r2SCAN run on orthorhombic CaZn2 (space group Imma) finished: phonon energy at 50% accumulation of the 77 K electrical resistivity = 12 meV